{"formula": "C₆H₂₀N₄Si", "sg": "P1̄, No. 2", "xc": "r2SCAN+rVV10 shifted to the HSE06 gap", "lowest photon energy with direct absorption coefficient α_dir ≥ 1 μm⁻¹ [eV]": 5.61, "calculated onset–gap separation (E_onset − E_gap) [eV]": 0.48, "lowest photon energy with direct absorption coefficient α_dir ≥ 10 μm⁻¹ [eV]": 6.75, "direct optical absorption coefficient α at λ = 589 nm [per μm]": 0.00, "ideal PCE at 0.5 μm absorber thickness (direct transitions only) [%]": 0.0}
{"formula": "MgRh₂Al₃", "sg": "Cmcm, No. 63", "xc": "r²SCAN", "calculated band gap E_g [eV]": 0.00}
{"formula": "Mg₂ZrTaN₄", "sg": "Imma, No. 74", "case": "Imma site ordering, fraction of unlike pairs = 46%", "xc": "MGGAC", "mean density of states in a window of roughly ±0.4 eV centred on E_F [states/eV per atom]": 0.208}
{"formula": "PaTc₂Al", "sg": "P4/mmm, No. 123", "xc": "r²SCAN", "magnitude of the Al quadrupole coupling constant [MHz]": 3.62, "frequency of the uppermost Al NQR line [MHz]": 1.09}
{"formula": "(100)-oriented Pr₁₂Ni₆Ge surface", "sg": "Im3̄, No. 204", "case": "NM calculation", "xc": "r²SCAN", "work function φ [eV]": 2.92}
{"formula": "rock-salt CdS", "sg": "Fm-3m", "case": "(111) surface, ending in half a plane of S over Cd, from the bulk band edges", "xc": "r²SCAN", "valence band maximum below the vacuum level [eV]": 6.76, "measured": "CdS (phase not stated): surface ionisation energy = 7.26 eV (photothreshold)"}
{"formula": "Na₂MgZr₂Te₆", "sg": "C2/m, No. 12", "xc": "r2SCAN+rVV10", "V/N [Å³ per atom]": 30.5}
{"formula": "Cs₄KCuO₂Te", "sg": "P4/mmm, No. 123", "case": "in the Cs₄KCuO₂Se lattice", "xc": "PBEsol", "calculated band gap E_g [eV]": 0.83}
{"formula": "Na₂C₆O₄Br₂·4H₂O", "sg": "P1̄, No. 2", "case": "holes", "xc": "r2SCAN + spin-orbit coupling", "maximum S²σ/τ at 300 K [×10¹⁰ W/(m K² s)]": 13, "maximum S²σ/τ at 600 K [×10¹⁰ W/(m K² s)]": 13, "maximum S²σ/τ at 900 K [×10¹⁰ W/(m K² s)]": 11}
{"formula": "TiMo2Se4S2", "sg": "P3m1", "xc": "r2SCAN + spin-orbit coupling", "remark": "The undoped crystal's own electrons and holes change the coefficient by 10 μV/K or more up to 10²⁰ per cm³ at 300 K, up to 10²⁰ at 600 K and up to 10²¹ at 900 K, and the second set's often at heavier doping and lower temperature too. Those values, of which some even have their sign reversed, hang on the overlap, and on giving electrons and holes the same relaxation time. r2SCAN can close a real gap. HSE06 gives these bands a gap of 0.05 eV", "intrinsic electrical conductivity divided by the relaxation time at 300 K [×10¹⁸ per Ω m s]": 8.8, "intrinsic electrical conductivity divided by the relaxation time at 600 K [×10¹⁸ per Ω m s]": 12, "intrinsic electrical conductivity divided by the relaxation time at 900 K [×10¹⁸ per Ω m s]": 17}
{"formula": "Ba2CuF6", "sg": "Cmce", "case": "at 300 K", "xc": "r²SCAN", "κ_L [W/m-K]": 0.95, "monoisotopic lattice thermal conductivity [W/m-K]": 0.95, "phonon thermal conductivity for a grain size of 100 nm [W/m-K]": 0.89, "lattice thermal diffusivity [mm²/s]": 0.39, "isochoric heat capacity per unit volume [MJ/(m³ K)]": 2.46, "heat-capacity-weighted mean anharmonic linewidth relative to frequency (%)": 7.8}
{"formula": "gamma-NH4Br", "sg": "P4/nmm", "xc": "r2SCAN+rVV10", "effective mass of holes in the a–b plane [m₀]": 3.6, "hole effective mass along the c axis [m₀]": 0.99}
{"formula": "Hf₃Rh₂In₃", "sg": "P6̄2m, No. 189", "xc": "r²SCAN", "total magnetic moment per atom [μB per atom]": 0.00}
{"formula": "Ag₂MgTiS₄", "sg": "I4̄, No. 82", "xc": "r²SCAN", "root-mean-square displacement of Ag along one axis at 0 K [Å]": 0.057, "root-mean-square displacement of Mg along one axis at 0 K [Å]": 0.064, "root-mean-square displacement of Ti along one axis at 0 K [Å]": 0.047, "root-mean-square displacement of S along one axis at 0 K [Å]": 0.058}
{"formula": "AgZn₅", "sg": "P4/mmm, No. 123", "xc": "PET-OMAD-S (machine-learned potential)", "K_0 [GPa]": 101}
{"formula": "BaP₃", "sg": "C2/m, No. 12", "xc": "r2SCAN+rVV10", "G [GPa]": 26.9, "Young's modulus (Y) [GPa]": 68.0, "Poisson ratio (ν)": 0.27, "crystal density [g/cm^3]": 3.89, "modulus of hydrostatic compression [GPa]": 47.6, "elastic anisotropy index Aᵁ": 0.21}
{"formula": "cubic ZrN(100) on a cubic SrTe(100) substrate", "xc": "r2SCAN+rVV10 with HSE06 band edges", "remark": "this method failed a lab check: a barrier's change between two metals on one substrate", "barrier height Φ_Bn [eV]": -0.00171, "barrier height Φ_Bp [eV]": 2.20}
{"formula": "BaSrMgBi₂", "sg": "Cmc2₁, No. 36", "case": "at T = 600 K", "xc": "r2SCAN+rVV10", "50% thermal conductivity accumulation frequency at 100 nm grain size [cm^-1]": 37, "90% thermal conductivity accumulation frequency at 100 nm grain size [cm^-1]": 78}
{"formula": "LuSbO₄", "sg": "I4₁/a, No. 88", "case": "in the LaSbO₄ lattice", "xc": "PBEsol", "minimum optical phonon frequency ω_min at the Γ point (imaginary modes negative) [cm^-1]": 61.08}
{"formula": "AlSbO4", "sg": "P21", "xc": "PBEsol", "minimum optical phonon frequency ω_min at the Γ point (imaginary modes negative) [cm^-1]": -42.59}
{"formula": "YRhAl₅", "sg": "P4/mmm, No. 123", "xc": "r²SCAN", "G [GPa]": 72.8, "Young's modulus (Y) [GPa]": 176, "Poisson ratio (ν)": 0.21, "crystal density [g/cm^3]": 4.31, "modulus of hydrostatic compression [GPa]": 102, "elastic anisotropy index Aᵁ": 0.09}
{"formula": "K₃Pb₂Cl₈", "sg": "P1̄, No. 2", "xc": "HSE06", "max abs(m) in Pb atomic spheres [μ_B]": 0.20, "max abs(m) in Cl atomic spheres [μ_B]": 0.13}
{"formula": "BeMgSn₂As₄", "sg": "I4̄, No. 82", "xc": "AK13", "remark": "doubtful", "average electron effective mass [m₀]": 0.28}
{"formula": "NbV₅N₃", "sg": "Cm, No. 8", "xc": "PET-OMat-S (machine-learned potential)", "transverse elastic wave velocity in the polycrystal [km s⁻¹]": 4.131, "θ_D^el [K]": 615.8}
{"formula": "Er₄Fe₂NiCuC₄", "sg": "P4₂/mmc, No. 131", "xc": "r²SCAN", "V/N [Å³ per atom]": 15.0}
{"formula": "a-Al₃NO₃", "case": "F substituting for O, mean of the individual site values", "xc": "HSE06", "remark": "this method missed its lab check in oxides; a learned potential made the glass; only 1 of 6 sites gave a value", "E_vert(-1→0) referenced to the valence band maximum [eV]": 1.91, "E_c − E_vert(-1→0) [eV]": 2.05}
{"formula": "HfTiVTe₆", "sg": "P3m1, No. 156", "xc": "rev-vdW-DF2", "total magnetic moment per atom [μB per atom]": 0.13}
{"formula": "Ba₁₆CuZn₃Ga₄N₁₆", "sg": "Imm2, No. 44", "xc": "optB86b-vdW", "crystal density [g/cm^3]": 5.56, "energy relative to competing phases [meV per atom]": 42, "density of states at the Fermi level [per eV per atom]": 0.32}
{"formula": "double perovskite Sr₂MgMoO₆", "sg": "I4/m, No. 87", "case": "Li substituting for Sr, under the most favorable growth conditions for the defect", "xc": "r2SCAN with HSE06 band edges", "remark": "further charges may be stable", "formation energy with the Fermi level at midgap [eV]": 1.69}
{"formula": "ErMn₂O₅", "sg": "Pbam, No. 55", "xc": "r2SCAN+U", "remark": "4f moments left out", "total magnetic moment per atom [μB per atom]": 0.00}
{"formula": "CaLaCr₂O₆", "sg": "Pmn2₁, No. 31", "xc": "r2SCAN+U", "magnitude of the La quadrupole coupling constant [MHz]": 54.8, "frequency of the uppermost La NQR line [MHz]": 11.6, "electric field gradient (EFG) V_zz at chromium nuclei [×10²¹ V/m²]": -6.10, "asymmetry parameter of the electric field gradient at Cr": 0.30, "magnitude of the Cr quadrupole coupling constant [MHz]": 22.1, "frequency of the uppermost Cr NQR line [MHz]": 11.2}
{"formula": "RbB₃S₅", "sg": "P1, No. 1", "xc": "r2SCAN+SOC", "average electron effective mass [m₀]": 1.09}